compound, symmetry, theory, result
monoclinic PbMnInCl5, C2/c, r2SCAN + spin-orbit coupling, anisotropy constant K 0.037 MJ/m³; MCA energy 0.057 meV per magnetic atom
MnP2O7, P-1, r2SCAN + spin-orbit coupling, anisotropy constant K 0.028 MJ/m³; MCA energy 0.021 meV per magnetic atom; spin magnetization 0.29 T
tetragonal Hf2MnFe, P4/mmm, r2SCAN + spin-orbit coupling, anisotropy constant K -4.30 MJ/m³; MCA energy -0.91 meV per magnetic atom; spin magnetization 0.57 T
tetragonal CrHfN, P4/nmm, r2SCAN + spin-orbit coupling, anisotropy constant K 0.83 MJ/m³; MCA energy 0.19 meV per magnetic atom
trigonal KCaMoCl6, P-31c, r2SCAN + spin-orbit coupling, anisotropy constant K -0.017 MJ/m³; MCA energy -0.028 meV per magnetic atom; spin magnetization 0.13 T
tetragonal ScTaCoRu, P4mm, r2SCAN + spin-orbit coupling, anisotropy constant K -1.55 MJ/m³; MCA energy -0.60 meV per magnetic atom; spin magnetization 0.21 T
tetragonal FePd3Pt12, P4/mmm, r2SCAN + spin-orbit coupling, anisotropy constant K -0.76 MJ/m³; MCA energy -1.1 meV per magnetic atom; spin magnetization 0.37 T
orthorhombic Zn2MnN3, Cmc2_1, r2SCAN + spin-orbit coupling, anisotropy constant K 0.16 MJ/m³; MCA energy 0.067 meV per magnetic atom